Calculated properties

* quartz (SiO2) (space group P3221), (Hf_Si + C_Si) complex: HSE06 (remark: C_Si–Hf_Si(-2) can rearrange into a lower defect; C_Si–Hf_Si(-2) has rearranged away from the named sites; the host may rearrange around C_Si–Hf_Si(-2); C_Si–Hf_Si can rearrange into a lower defect; some electrons of C_Si(-2) may be the host's own; the host may rearrange around C_Si(-2)) binding energy (positive if they attract) (C_Si(-2) + Hf_Si(0) → C_Si–Hf_Si(-2)) 2.41 eV
* monoclinic HfO2 (space group P21/c), (In_Hf + Ba_Hf) complex: HSE06 (remark: the host may rearrange around Ba_Hf–In_Hf(0); the host may rearrange around Ba_Hf(0)) binding energy (positive if they attract) (between neutral defects) 1.16 eV
* 4H-SiC (space group P63mc), (O_i + N_C) complex: HSE06 binding energy (positive if they attract) (Fermi level at the valence band's top) 0.01 eV, binding energy (positive if they attract) (Fermi level at mid-gap) 0.38 eV, binding energy (positive if they attract) (Fermi level at the conduction band's bottom) 1.58 eV, binding energy (positive if they attract) (between neutral defects) 0.82 eV
* alpha-Al2O3 (space group R-3c), Ga on Al's site next to interstitial O: r²SCAN (remark: some electrons of Ga_Al–O_i(-4) may be the host's own; Ga_Al–O_i(-4) may not be converged; some electrons of Ga_Al(-2) may be the host's own) binding energy (positive if they attract) (Ga_Al(-2) + O_i(-2) → Ga_Al–O_i(-4)) 0.06 eV